Simulation summary

r²SCAN gives tetragonal MnAlSi (P4/mmm) (spin-paired calculation) a modulus of rigidity of 153 GPa and an elastic modulus (E) of 361 GPa. r2SCAN with independent particles and HSE06's gap, where absorption reaches 1 per μm predicts that K2CdO2 (Pbcn) (remark: by direct transitions alone, 0.11 eV above the indirect gap) has an absorption onset (α = 1 μm⁻¹) of 2.84 eV.